* KAgPuCl$_{6}$ (space group P-31c): r2SCAN+U net magnetic moment 4.00 μB per formula unit
* Mn3Pd3Si2Ge (space group P-6): DFT (LDA) (remark: another spin order may be lower) total spin moment 9.04 μB per formula unit